{"compound": "orthorhombic Ag2Al", "space_group": "No. 65", "system": "-1% uniaxial strain along [010]", "method": "r²SCAN", "density of states N(E) averaged over approximately E_F ± 0.2 eV [states/eV per atom]": 0.246, "strain-induced change in total energy [meV per atom]": 0.560, "axial stress under uniaxial loading (tensile positive) [GPa]": -0.910}
{"compound": "tetragonal AgAl6IrTi", "space_group": "No. 99", "method": "MS-PBEl", "density of states N(E) averaged over approximately E_F ± 0.2 eV [states/eV per atom]": 0.388}
{"compound": "shandite-type Pb2Rh3S2", "method": "r²SCAN", "density of states N(E) averaged over approximately E_F ± 0.2 eV [states/eV per atom]": 0.534}
{"compound": "cubic AlCrMnTi", "space_group": "No. 216", "system": "(110) surface, 4.2 Å film", "method": "GGA-PBEsol", "density of states N(E) averaged over approximately E_F ± 0.2 eV [states/eV per atom]": 1.104, "spin polarization ratio near the Fermi energy [%]": -46.12, "largest local magnetic moment (spin contribution) [μ_B]": 2.494}
{"compound": "TaAu2", "space_group": "P6/mmm", "method": "r²SCAN", "density of states N(E) averaged over approximately E_F ± 0.2 eV [states/eV per atom]": 0.292, "mean magnitude of the group velocity on the Fermi surface [10⁵ m/s]": 6.765, "Hill-averaged shear modulus G_H [GPa]": 64.18, "Young's modulus E in the Hill approximation [GPa]": 174.5, "elastic modulus C11 [GPa]": 328.9, "elastic modulus C12 [GPa]": 178.7}
{"compound": "orthorhombic Ni6TaV", "space_group": "No. 25", "system": "+1.2% biaxial strain in the (010) plane", "method": "GGA-PBEsol", "density of states N(E) averaged over approximately E_F ± 0.2 eV [states/eV per atom]": 0.759, "strain-induced change in total energy [meV per atom]": 4.361, "average in-plane stress (tensile positive) [GPa]": 5.144}
{"compound": "cubic CuMnPdPt", "space_group": "No. 216", "method": "GGA-PBEsol", "remark": "not the ground state", "density of states N(E) averaged over approximately E_F ± 0.2 eV [states/eV per atom]": 0.372, "mean magnitude of the group velocity on the Fermi surface [10⁵ m/s]": 4.473, "spin polarization ratio near the Fermi energy [%]": 37.64, "Hill-averaged shear modulus G_H [GPa]": 51.99, "Young's modulus E in the Hill approximation [GPa]": 142.8, "elastic modulus C11 [GPa]": 203.8}
{"compound": "tetragonal PdPtSi2", "space_group": "No. 99", "system": "+0.5% uniaxial strain along [100]", "method": "revTPSS", "density of states N(E) averaged over approximately E_F ± 0.2 eV [states/eV per atom]": 0.207, "mean magnitude of the group velocity on the Fermi surface [10⁵ m/s]": 6.933}
{"compound": "RhCu4Al5", "space_group": "P4/m", "method": "HSE", "density of states N(E) averaged over approximately E_F ± 0.2 eV [states/eV per atom]": 0.200}
{"compound": "tetragonal AgAlMg6", "space_group": "No. 139", "system": "(100) surface, 11.2 Å film", "method": "HSEsol", "density of states N(E) averaged over approximately E_F ± 0.2 eV [states/eV per atom]": 0.359}
{"compound": "Nb2V3Al", "space_group": "R-3m", "system": "-2.4% biaxial strain in the (11-20) plane", "method": "r²SCAN", "density of states N(E) averaged over approximately E_F ± 0.2 eV [states/eV per atom]": 0.988, "strain-induced change in total energy [meV per atom]": 15.13, "average in-plane stress (tensile positive) [GPa]": -6.968}
{"compound": "GeNi3", "system": "film, in (100) orientation,, about 9 Å thick, with Ru for the outermost Ni", "method": "GGA-PBEsol", "density of states N(E) averaged over approximately E_F ± 0.2 eV [states/eV per atom]": 1.190}
{"compound": "orthorhombic Cu3Li", "space_group": "No. 25", "system": "on the lattice of PdCu3", "method": "HSE", "density of states N(E) averaged over approximately E_F ± 0.2 eV [states/eV per atom]": 0.257}
{"compound": "orthorhombic B4Ti3", "space_group": "No. 71", "method": "LDA", "density of states N(E) averaged over approximately E_F ± 0.2 eV [states/eV per atom]": 0.358}
{"compound": "tetragonal Te3Ti", "space_group": "No. 123", "method": "GGA-PBEsol", "density of states N(E) averaged over approximately E_F ± 0.2 eV [states/eV per atom]": 0.942, "spin polarization ratio near the Fermi energy [%]": 62.03, "largest local magnetic moment (spin contribution) [μ_B]": 1.675}
{"compound": "trigonal BaLa2O3", "space_group": "No. 164", "method": "GGA-PBEsol", "density of states N(E) averaged over approximately E_F ± 0.2 eV [states/eV per atom]": 0.365}
{"compound": "orthorhombic In2ScY2", "space_group": "No. 71", "method": "AM05", "density of states N(E) averaged over approximately E_F ± 0.2 eV [states/eV per atom]": 1.127}
{"compound": "rhombohedral B3Cr", "space_group": "No. 166", "method": "r²SCAN", "density of states N(E) averaged over approximately E_F ± 0.2 eV [states/eV per atom]": 0.166, "Hill-averaged shear modulus G_H [GPa]": 202.0, "Young's modulus E in the Hill approximation [GPa]": 484.4, "elastic modulus C11 [GPa]": 607.5, "elastic modulus C12 [GPa]": 159.6, "elastic modulus C13 [GPa]": 159.6}
{"compound": "tetragonal Ge3Pb", "space_group": "No. 115", "method": "WC", "density of states N(E) averaged over approximately E_F ± 0.2 eV [states/eV per atom]": 0.121}
{"compound": "LaIrSi2", "space_group": "Cmcm", "method": "r2SCAN+rVV10+SOC", "density of states N(E) averaged over approximately E_F ± 0.2 eV [states/eV per atom]": 0.491}
{"compound": "ZrFeC2", "space_group": "P4/nmm", "method": "OFR2", "density of states N(E) averaged over approximately E_F ± 0.2 eV [states/eV per atom]": 0.374}
{"compound": "tetragonal C4NbTa2Ti", "space_group": "No. 123", "method": "mTASK", "remark": "doubtful", "density of states N(E) averaged over approximately E_F ± 0.2 eV [states/eV per atom]": 0.306}
{"compound": "V3B4", "space_group": "Immm", "system": "on the lattice of Mo3B4", "method": "HSE", "density of states N(E) averaged over approximately E_F ± 0.2 eV [states/eV per atom]": 0.344}
{"compound": "MnFe2Al3", "space_group": "Cmmm", "method": "WC", "density of states N(E) averaged over approximately E_F ± 0.2 eV [states/eV per atom]": 0.911, "spin polarization ratio near the Fermi energy [%]": -69.35, "largest local magnetic moment (spin contribution) [μ_B]": 2.125}